Computed values

[PBE] AgHgLi6 in P4/mmm: cell volume (8 atoms) = 137.0 Å³
[PBEsol] Ga4P3Sb in Amm2: cell volume = 353.4 Å³, number of formula units Z = 2
[r2SCAN+rVV10] PtGeTe in Pca21, no. 29: cell volume = 247.6 Å³, number of atoms in the cell = 12
[PBEsol] Ga2Al5N7 in C2/m, no. 12: cell volume = 241.0 Å³, number of atoms in the cell = 28
[LDA] ZrTiSiGe in Pmm2, no. 25: cell volume = 130.2 Å³, number of formula units Z = 2
[PBEsol] In2Ge2O7 in Fd-3m: cell volume = 927.6 Å³, number of formula units Z = 8
[SG4] D019 V3Sn in P63/mmc, no. 194: cell volume (8 atoms) = 120.6 Å³
[r2SCAN] LaPd4CuSb2 in R-3m, no. 166: cell volume (hexagonal axes, Z = 3) = 461.5 Å³
[r2SCAN] U2Ge in Pnma: cell volume (12 atoms) = 259.4 Å³
[r2SCAN] Pt4Pd3Sb in I4/mmm, no. 139: cell volume (16 atoms) = 251.2 Å³
[PBEsol] Li3Sb in Immm, no. 71: cell volume = 136.8 Å³, number of atoms in the cell = 8
[PBEsol] TlMgInI2Br4 in C2, no. 5: cell volume (18 atoms) = 629.0 Å³